crystal, symmetry, system, functional, remark, result
"InAlP (In fraction 0.25)/GeSn (Sn fraction 0.09375) heterojunction, (110) orientation, at the in-plane lattice constant of Ge", -, -, HSE06 + SOC, this method failed a lab check: barrier for electrons, CBO (second layer − the first layer) -0.104 eV
C12H18AgN5O3S, Pmn2_1, -, r2SCAN+rVV10 shifted to the HSE06 gap, -, energy at which direct absorption first reaches 1 per micrometre 4.60 eV; theoretical absorption threshold measured from the band-gap energy 0.11 eV; energy at which direct absorption first reaches 10 per micrometre 4.65 eV; optical absorption coefficient for vertical transitions at a wavelength of 589 nm 0.00 per μm; ideal solar cell efficiency for a 0.5 μm thick absorber with direct absorption only 0.0 %
Sr2Zn7, Cmcm, -, r2SCAN, -, ρ 5.96 g/cm³; decomposition energy (negative if stable) 98 meV per atom; atomisation energy per atom 1.70 eV atom⁻¹; density of states at the Fermi level 0.42 per eV per atom
CaFeTi2O6, P4_2/nmc, -, HSE06, -, largest unsigned sphere-projected magnetic moment among iron sites 3.43 μB
Hf3ZrIr12, P4/mmm, -, r2SCAN, -, DOS at EF with SOC 0.67 per eV per atom; E_coh with spin-orbit coupling 7.10 eV atom⁻¹
Pt2FeCo, Imm2, -, r2SCAN, -, atomic volume 13.7 Å3/atom
Bi4Ge3O12, I-43d, Bi antisite on the Ge site (Bi_Ge), r2SCAN with HSE06 band edges, -, "no-phonon line energy for hole trapping by the defect in charge state -3 3.22 eV; reorganisation energy λ for hole capture by a centre of charge -3 0.92 eV; average phonon energy ⟨ħω⟩ for hole trapping at a defect of charge -3 41 meV; classical activation energy for non-radiative capture of a hole by the defect with charge -3 1.44 eV; Eem (radiative h⁺ capture, initial charge -3) 2.30 eV; PL band width W(300 K) for hole capture by the -3 state 0.56 eV"
Ge4O2SBr2, C2/m, -, r2SCAN, without LO-TO splitting, highest-frequency Γ mode without LO–TO splitting 554 cm⁻¹